compound, space group, case, functional, remark, bulk modulus B0 [GPa]
AlTe, No. 225, lattice fixed to that of InTe, MACE-MPA-0 (machine-learned potential), -, 24
Mg2Pd5, C2/m, -, r²SCAN, -, 135
Cl₁₁CsNb₄, No. 51, -, r²SCAN, -, 22
CsKPb2O3, C2, -, MACE-MPA-0 (machine-learned potential), -, 18
HfSeTe₃W, No. 6, -, rVV10, -, 34
B₂LuRh₂, No. 139, -, r²SCAN, -, 153
Sr2PtGa2, C2/m, -, r²SCAN, -, 47
SrAu2Al5, Immm, -, r²SCAN, -, 89
AgF₂, No. 140, -, r²SCAN, -, 64
Ca3In2Ga4, P3m1, -, r²SCAN, -, 51
CaCo₂Zr₂, No. 139, -, PBEsol, -, 100
Co₂ScTi, No. 123, -, r²SCAN, -, 130
HgTe₂Zn, No. 33, -, r²SCAN+rVV10, -, 47
HgKPSr, No. 216, -, PET-MAD-S 1.6 (machine-learned potential), -, 33
RhSSn, No. 14, -, r²SCAN, -, 126
Co₆Sn₆Ti, No. 191, -, r²SCAN, -, 131
CdFeTl₅, No. 40, -, SevenNet-l3i5 (machine-learned potential), doubtful: it relaxed to a cell whose proportions differ from the given one's by over 8%, 23
AlRhZr, No. 62, -, r²SCAN, -, 154
As₆Mg₄PV, No. 8, -, PET-OMAD-S (machine-learned potential), -, 51
I₃O₉Tl, No. 148, -, r²SCAN+rVV10, -, 39
HfNb8, C2/m, -, r²SCAN, -, 163
Ag₆InNi₂, No. 71, -, MACE-MPA-0 (machine-learned potential), -, 91
Cu₂GdO₄, No. 15, -, r²SCAN, -, 172
Ca(NH2)2, P21/c, -, r²SCAN, -, 37
PSb₂Sr₃, No. 189, -, MACE-MPA-0 (machine-learned potential), -, 34
AuMnPd₄, No. 12, -, r²SCAN, -, 165
Cr₃Cs₈O₁₆Te, No. 6, -, r²SCAN+U, -, 24
NiPtAu8, P4/m, -, MACE-MPA-0 (machine-learned potential), -, 149
Sb₂Sc₅Sn₂, No. 64, -, r²SCAN, -, 74
Zr8O2N3, C2/m, -, r²SCAN, -, 187
SSc, No. 194, -, r²SCAN+rVV10, -, 108
InTiZn₂, No. 123, -, r²SCAN, -, 104